Simulation summary

* hexagonal tungsten monophosphide (P-6m2): r²SCAN vF (rms) 7.48 10⁵ m/s, a-axis plasma energy ħω_p 5.60 eV, ħω_p,b 5.60 eV, ωp,c 6.72 eV
* Al2Si (Immm): r²SCAN vF (rms) 15.52 10⁵ m/s